When VCo9Al2 in P4/mmm is calculated with r²SCAN + SOC, the V orbital moment for magnetization along the a axis is -0.015 Bohr magnetons.
When FeHfMnTa in #99 is calculated with r²SCAN + SOC, the Ta orbital magnetic moment (spin quantization axis along c) is -0.006 Bohr magnetons and the Ta orbital moment for magnetization along the a axis is -0.008 Bohr magnetons.
We ran r²SCAN + SOC on CrLa2Si2 in #12 and found that its orbital moment μL of Cr for b-axis magnetisation is -0.032 Bohr magnetons.
When C12H32CuLi2O18 in P1 is calculated with r²SCAN + SOC, the orbital moment of Cu with magnetisation in the [1 0.99 −0.82] direction is 0.023 Bohr magnetons and the orbital moment of Cu with magnetisation in the [−0.89 1 0.13] direction is 0.025 Bohr magnetons.
We ran r²SCAN + SOC on MnFe2Ir5 in Pbam and found that its Mn orbital moment for magnetization along the a axis is 0.065 Bohr magnetons, its Mn orbital magnetic moment (spin quantization axis along c) is 0.086 Bohr magnetons and its Fe orbital magnetic moment (spin quantization axis along c) is 0.085 Bohr magnetons.
We ran r²SCAN + SOC on FeMoNiRh in #119 and found that its Ni orbital moment for magnetization along the a axis is 0.011 Bohr magnetons.
When Mg3O4V in #13 is calculated with r²SCAN + SOC, the orbital moment μL of V for b-axis magnetisation is -0.022 Bohr magnetons.
We ran r²SCAN + SOC on TiCoIn in Cmcm and found that its Ti orbital moment for magnetization along the a axis is -0.002 Bohr magnetons, its Ti orbital magnetic moment (spin quantization axis along c) is 0.003 Bohr magnetons and its Co orbital magnetic moment (spin quantization axis along c) is 0.033 Bohr magnetons.
When CrGa6La2 in #225 is calculated with r²SCAN + SOC, the Cr orbital moment for magnetization along [1 −1 0] is -0.024 Bohr magnetons.
We ran r²SCAN + SOC on FeNNi2Rh in #123 and found that its N orbital moment for magnetization along the a axis is 0.002 Bohr magnetons.
We ran r²SCAN + SOC on Au2MnIn in Fm-3m and found that its Mn orbital moment for magnetization along the a axis is -0.012 Bohr magnetons.
We ran r²SCAN + SOC on Sn2VF6 in P-3m1 and found that its V orbital magnetic moment (spin quantization axis along c) is -0.036 Bohr magnetons and its V orbital moment for magnetization along the a axis is -0.034 Bohr magnetons.
When Al3La3MnSn2 in #189 is calculated with r²SCAN + SOC, the La orbital moment for magnetization along the a axis is 0.000 Bohr magnetons.
When Cr4Cu2MgS8 in #166 is calculated with r²SCAN + SOC, the Cu orbital magnetic moment (spin quantization axis along c) is 0.004 Bohr magnetons and the Cu orbital moment for magnetization along the a axis is 0.006 Bohr magnetons.
When Cs2MnF6 (cesium hexafluoromanganate(IV)) in #225 is calculated with r²SCAN + SOC, the Mn orbital moment for magnetization along the a axis is -0.017 Bohr magnetons.
We ran r²SCAN + SOC on InCrF6 in C2/m and found that its orbital moment μL of Cr for b-axis magnetisation is -0.029 Bohr magnetons.
When NiRh2 in Immm is calculated with r²SCAN + SOC, the Ni orbital magnetic moment (spin quantization axis along c) is 0.057 Bohr magnetons and the orbital moment μL of Ni for b-axis magnetisation is 0.053 Bohr magnetons.
We ran r²SCAN + SOC on IrMgO6Pt in #163 and found that its Pt orbital moment for magnetization along [120] is 0.050 Bohr magnetons.
We ran r²SCAN + SOC on MnNiRuSn in #216 and found that its Mn orbital moment for magnetization along the a axis is 0.016 Bohr magnetons, its Ni orbital moment for magnetization along the a axis is 0.035 Bohr magnetons and its Ru orbital moment for magnetization along the a axis is -0.010 Bohr magnetons.
We ran r²SCAN + SOC on AuCoSc2 in #123 and found that its Sc orbital magnetic moment (spin quantization axis along c) is -0.003 Bohr magnetons, its Co orbital magnetic moment (spin quantization axis along c) is 0.049 Bohr magnetons, its Sc orbital moment for magnetization along the a axis is -0.001 Bohr magnetons and its Co orbital moment for magnetization along the a axis is 0.060 Bohr magnetons.
When Cr5Fe in #65 is calculated with r²SCAN + SOC, the orbital moment μL of Fe for b-axis magnetisation is 0.035 Bohr magnetons and the Fe orbital moment for magnetization along the a axis is 0.032 Bohr magnetons.
When CoS4Ti2 in #227 is calculated with r²SCAN + SOC, the Co orbital moment for magnetization along the a axis is 0.090 Bohr magnetons and the Ti orbital moment for magnetization along the a axis is -0.011 Bohr magnetons.
When Mn2PtSe6 in C2/m is calculated with r²SCAN + SOC, the orbital moment μL of Mn for b-axis magnetisation is 0.021 Bohr magnetons.
When CuMnPdRh in #28 is calculated with r²SCAN + SOC, the Rh orbital magnetic moment (spin quantization axis along c) is -0.001 Bohr magnetons.